r2SCAN meta-GGA predicts that Er3Ga2 in I4/mcm has a nearest-neighbour spacing d(Ga–Ga) of 2.75 Å and a d<sub>NN</sub>(Er–Ga) of 2.87 Å.
r2SCAN meta-GGA predicts that Ti2Sn in P63/mmc has a real part of the dielectric function at 633 nm of 4.6 and an imaginary relative permittivity (2nk) at 633 nm of 21.
r2SCAN+SOC predicts that orthorhombic ZnP (zinc phosphide) in Pbca (remark: The undoped crystal's own electrons and holes change the coefficient by 10 μV/K or more up to 10¹⁸ per cm³ at 900 K, and the second set's often at heavier doping and lower temperature too. Those values hang on the gap, and on giving electrons and holes the same relaxation time. r2SCAN usually makes a gap too narrow. HSE06 gives these bands a gap of 1.41 eV) has an undoped Seebeck coefficient at 600 K in the density-of-states scattering model of 310 μV K⁻¹ and an undoped Seebeck coefficient at 900 K in the density-of-states scattering model of 256 μV K⁻¹.
HSE06+SOC predicts that hole transport in monoclinic Al(SO<sub>4</sub>)(OH) in C2/c has a thermopower S with 1e+18 carriers/cm³ at 300 K of 709 μV K⁻¹, a thermopower S with 1e+19 carriers/cm³ at 300 K of 511 μV K⁻¹, a thermopower S with 1e+20 carriers/cm³ at 300 K of 314 μV K⁻¹ and a thermopower S with 1e+21 carriers/cm³ at 300 K of 132 μV K⁻¹.
DD-RSH-CAM predicts that yttrium on the bismuth site in triclinic Y<sub>3</sub>BiO<sub>7</sub> (yttrium bismuth oxide) in P-1 (site multiplicity 1, Wyckoff letter b, coordinates 0, 0, 0.5) (remark: further charges may be stable) has a double acceptor level (2-/1-) above E<sub>v</sub> of 1.83 eV and a double acceptor level (2-/1-) below E<sub>c</sub> of 2.37 eV.
r2SCAN+DMFT at 600 K with a fixed double counting, paramagnetic predicts that tetragonal Ti<sub>4</sub>CrGe<sub>3</sub> (titanium chromium germanide) in I4/mcm has an E<sub>g</sub> (DMFT, paramagnetic) of 0.0 eV, a mass renormalisation factor within DMFT of 1.28 and an instantaneous on-site magnetic moment m<sub>inst</sub> (DMFT) of 2.065 μB.
PBEsol+DMFT gives the (0001) surface of rhombohedral intermetallic TiCo<sub>3</sub> in R-3m (t<sub>film</sub> = 6.1 Å) a largest lasting magnetic moment of any d shell in the paramagnetic regime of 0.557 μB, a maximum instantaneous local moment of a d shell of 1.630 μB and a quasiparticle mass enhancement of 1.855.
r2SCAN+rVV10 predicts that monoclinic Cs<sub>4</sub>ON<sub>10</sub> in C2 has a mass density of 3.56 g/cm^3, an energy above the convex hull of competing phases of 32 meV/atom and a cohesion energy of 3.95 eV/atom.
r2SCAN+rVV10 gives monoclinic Cs<sub>3</sub>Ta<sub>2</sub>AsS<sub>11</sub> in P2<sub>1</sub>/c a number of 3p electrons per sulfur atom in filled states of 4.5 and a mean energy of the filled sulfur 3p states measured from the valence band edge of -2.58 eV.
r2SCAN+D3(BJ)-ATM gives triclinic ordered Si<sub>0.75</sub>Ge<sub>0.25</sub>O<sub>2</sub> in P1 an average ε<sub>∞</sub> of 2.246 and a directionally averaged long-wavelength refractive index of 1.498.
r2SCAN+rVV10 predicts that Rb2NaBr3 in C2/c has a number of 4p electrons per rubidium atom in filled states of 6.0, a mean energy of the filled rubidium 4p states measured from the valence band edge of -8.84 eV, a number of 4p electrons per bromine atom in filled states of 5.8 and a mean energy of the filled bromine 4p states measured from the valence band edge of -0.61 eV.
r2SCAN+rVV10 predicts that a hexagonal Ti (0001)/orthorhombic ZnSiN<sub>2</sub> (010) junction, fit 2 (remark: this method failed a lab check: work of separation) has a W<sub>sep</sub> of 3.70 J/m².
r2SCAN+U predicts that monoclinic Li<sub>6</sub>Mn<sub>5</sub>SbO<sub>12</sub> in C2 has a volume of 10 A^3/atom.
r2SCAN meta-GGA predicts that hexagonal intermetallic La<sub>3</sub>RhIr<sub>2</sub>Sn<sub>3</sub> in P-62m (remark: metallic, and in good metals electrons carry most of the heat) has a bulk/shear modulus ratio of 2.76, a longitudinal acoustic velocity of 3.98 km/s, a shear-wave speed c<sub>s</sub> of 1.97 km/s, an average sound speed v<sub>avg</sub> of 2.21 km/s, a Debye temperature θ<sub>D</sub> of 231 K and a glass limit of κ<sub>lat</sub> of 0.54 W m⁻¹ K⁻¹.
r2SCAN+rVV10 predicts that orthorhombic KGdZnSe<sub>3</sub> (potassium gadolinium zinc selenide) in Cmcm has a Gd quadrupolar coupling magnitude of 234 MHz, a highest nuclear quadrupole resonance frequency of gadolinium of 118 MHz, a V<sub>zz</sub>(Zn) of -3.81 ×10²¹ V/m², a zinc electric field gradient (EFG) asymmetry parameter of 0.32, a Zn quadrupolar coupling magnitude of 11.3 MHz and a highest nuclear quadrupole resonance frequency of zinc of 3.31 MHz.
r2SCAN+U gives brownmillerite Sr<sub>2</sub>Fe<sub>2</sub>O<sub>5</sub> in Pbcm a bulk modulus of 128 GPa.
GAM predicts that the (110) surface of cubic intermetallic CuInSn in F-43m (t<sub>film</sub> = 4.5 Å) (remark: doubtful) has a density of states N(E) averaged over approximately E<sub>F</sub> ± 0.2 eV of 0.332 states/eV per atom.
r2SCAN meta-GGA gives tetragonal intermetallic LaMn<sub>2</sub>Ga<sub>2</sub> in I4/mmm (remark: not the ground state; without LO-TO splitting) a highest optical phonon frequency at Γ of 208 1/cm.
PBEsol+DMFT gives orthorhombic intermetallic FeAl<sub>5</sub>Cd in Ama2 a largest lasting magnetic moment of any d shell in the paramagnetic regime of 0.138 μB, a maximum instantaneous local moment of a d shell of 1.651 μB and a quasiparticle mass enhancement of 1.143.
As measured, Al(OH)3 (bayerite, P21/c) has a refractive index of 1.583 (at 589 nm, single value). As measured, Al(OH)3 (gibbsite, P21/c) has a size of the birefringence of 0.02 (at 589 nm). r2SCAN+rVV10 shifted to the HSE06 gap predicts that bayerite (Al(OH)<sub>3</sub>) has a refractive index extrapolated to infinite wavelength of 1.58, an ion-clamped dielectric constant of 2.49, a n(589 nm) of 1.59, a Δn (long-wavelength limit) of 0.027, a Δn(589 nm) of 0.027 and an Abbe number V<sub>d</sub> of 91.
r2SCAN shifted to the HSE06 gap gives monoclinic Cu<sub>2</sub>ZnSiTe<sub>2</sub>Se<sub>2</sub> in C2 a calculated absorption onset energy minus bandgap of 0.07 eV, a direct-transition absorption onset at α = 10 × 10⁴ cm⁻¹ of 2.22 eV, an absorption coefficient at 589 nm from direct transitions of 7.0 per μm and a limiting efficiency of a 0.5-micrometre-thick solar cell based on the direct absorption spectrum of 30.5 %.
HSE06 hybrid DFT predicts that trigonal SrBi<sub>2</sub>O<sub>6</sub> (strontium bismuth oxide) in P-31m (at a pressure of 2.5 GPa) has a calculated E<sub>g</sub> (direct) of 3.092 eV and a hole conductivity effective mass (directional harmonic mean) of 4.253 m0.
r2SCAN meta-GGA gives monoclinic intermetallic RhPt<sub>5</sub> in C2/m a mean Bader effective charge Q<sub>B</sub> of Rh of 0.28 e and a mean Bader effective charge Q<sub>B</sub> of Pt of -0.06 e.
r2SCAN+rVV10 gives tetragonal Ba<sub>3</sub>PbCl<sub>8</sub> (barium lead chloride) in I4/mmm a d<sub>NN</sub>(Pb–Cl) of 3.05 Å and a d<sub>NN</sub>(Ba–Cl) of 3.14 Å.
Boltzmann equation in PET-MAD, on a structure that the potential relaxed and DFT didn't gives monoclinic SnPN<sub>3</sub> in P2<sub>1</sub> (temperature: 300) an average lattice thermal conductivity at 300 K from the Boltzmann transport equation with a machine-learned potential of 10.94 W m⁻¹ K⁻¹, a BTE-calculated κ<sub>latt</sub> in the direction of easiest heat flow at 300 K (ML interatomic potential) of 13.85 W m⁻¹ K⁻¹, a smallest principal value of the MLIP-based BTE lattice thermal conductivity tensor at 300 K of 8.79 W m⁻¹ K⁻¹, a ratio of maximum to minimum directional lattice thermal conductivity at 300 K from the Boltzmann transport equation with a machine learning interatomic potential of 1.58, an average isotopically pure lattice thermal conductivity at 300 K (BTE, machine-learning potential) of 11.10 W m⁻¹ K⁻¹ and a mean relative phonon linewidth at 300 K (BTE, machine-learning potential) of 1.39 %.
r2SCAN meta-GGA gives SrSc2Ir9 in R-3m a N(E<sub>F</sub>) of 1.05 per eV per atom.
r2SCAN meta-GGA predicts that Sr2NpO2N2 in I4/mmm has a mean Bader effective charge Q<sub>B</sub> of Sr of 1.58 e, a mean Bader effective charge Q<sub>B</sub> of Np of 2.43 e, a mean Bader effective charge Q<sub>B</sub> of O of -1.35 e and a mean Bader effective charge Q<sub>B</sub> of N of -1.44 e.
derived from HSE06, and from the Bethe-Salpeter equation (on r2SCAN's bands, from G0W0's gap), with any spin-orbit correction predicts that rhombohedral Sr<sub>14</sub>Sn<sub>3</sub>As<sub>12</sub> (strontium tin arsenide) in R3 has a spin-orbit-corrected transition energy of the lowest dipole-allowed exciton of 1.63 eV.
HSE06 hybrid DFT gives monoclinic ZnSbO<sub>2</sub>Cl in P2<sub>1</sub>/m a calculated E<sub>g</sub>^dir of 4.26 eV.
r2SCAN+U predicts that monoclinic Cu<sub>3</sub>Al<sub>2</sub>(SeO<sub>3</sub>)<sub>6</sub> in P2<sub>1</sub>/c has a mean Bader effective charge Q<sub>B</sub> of Cu of 1.28 e, a mean Bader effective charge Q<sub>B</sub> of Al of 2.60 e, a mean Bader effective charge Q<sub>B</sub> of Se of 2.12 e and a mean Bader effective charge Q<sub>B</sub> of O of -1.21 e.
r2SCAN meta-GGA predicts that Cs2RbIrO4 in I-4m2 has a V<sub>zz</sub>(Rb) of 0.73 ×10²¹ V/m², a rubidium electric field gradient (EFG) asymmetry parameter of 0.01, a Rb quadrupolar coupling magnitude of 2.36 MHz, a highest nuclear quadrupole resonance frequency of rubidium of 1.18 MHz and a V<sub>zz</sub>(O) of -2.39 ×10²¹ V/m².
r2SCAN+rVV10 predicts that tetragonal Cs<sub>2</sub>GeI<sub>2</sub>Br<sub>4</sub> in I4/mmm has a ΔE<sub>hull</sub> of 19 meV/atom, a cohesion energy of 2.78 eV/atom, a mass density of 4.66 g/cm^3 and a ΔH<sub>f</sub> (incl. SOC) of -1.175 eV/atom.